Calculated properties

compound; symmetry; functional; isochoric heat capacity (50 K) [J/(mol K)]; isochoric heat capacity (100 K) [J/(mol K)]; isochoric heat capacity (200 K) [J/(mol K)]; isochoric heat capacity (298 K) [J/(mol K)]; isochoric heat capacity (600 K) [J/(mol K)]; isochoric heat capacity (1000 K) [J/(mol K)]
In₂S₅; Cc, no. 9; r2SCAN+rVV10; 52.5; 95.9; 141.4; 157.5; 170.1; 172.9